Calculated properties

Q: What does LAK give for cubic calcium pyrotantalate [Fd-3m]?
A: The conventional cell volume is 1158 Å³ and the number of atoms in the cell is 88.

Q: What does r2SCAN give for Sc4CS3 [I4/mmm]?
A: The cell volume (16 atoms) is 265.9 Å³ and the volume per atom is 16.62 Å³.

Q: What does r2SCAN give for trigonal MgIn4SnTe4I3Br [P3m1]?
A: The unit cell volume is 526.5 Å³ and the number of atoms in the cell is 14.

Q: What does PBEsol give for HfZrO4 [Cmmm]?
A: The unit cell volume (12 atoms) is 150.1 Å³ and the volume per atom is 12.51 Å³.

Task: estimate the PBEsol result for rhombohedral MgCdWGeO6 [R3].
Answer: volume of the unit cell (hexagonal axes) 369.6 Å³ and number of formula units Z 3

Q: What does r2SCAN give for Lu3CuO5 [R3m]?
A: The unit cell volume (hexagonal axes, 27 atoms) is 372.6 Å³.

Task: estimate the LDA result for CaTlSeI [R3m].
Answer: volume of the conventional unit cell (hexagonal axes, Z = 3) 372.3 Å³ and volume per atom 31.03 Å³

Task: estimate the PBEsol result for AuO [P21/c].
Answer: conventional cell volume (Z = 4) 116.0 Å³

Q: What does PET-OMAD-S (machine-learned potential) give for TaNbC [Cm]?
A: The unit cell volume (Z = 6) is 246.7 Å³ and the volume per atom is 13.71 Å³.

Q: What does r2SCAN give for V10CuAu [C2/m]?
A: The unit cell volume (24 atoms) is 321.8 Å³.

Q: What does PBEsol give for tetragonal TiMnAu6 [P4/mmm]?
A: The cell volume (8 atoms) is 133.5 Å³.

Q: What does r2SCAN give for monoclinic HoNiPb5 [Pm]?
A: The unit cell volume (Z = 10) is 1916 Å³.

Q: What does PBEsol give for Zn4S3Se [P-4m2]?
A: The volume of the conventional unit cell (8 atoms) is 159.7 Å³ and the volume per atom is 19.96 Å³.

Q: What does PBE+U give for cubic Cs4MnCu3F12 [Im-3m]?
A: The cell volume (40 atoms) is 631.2 Å³ and the volume per atom is 15.78 Å³.

Task: estimate the HSEsol result for Ti2YS [R3m].
Answer: cell volume (hexagonal axes, 12 atoms) 235.9 Å³

Q: What does PBEsol give for tetragonal FeRh4ZnSn2 [P4/mmm]?
A: The unit cell volume (Z = 1) is 117.8 Å³ and the volume per atom is 14.73 Å³.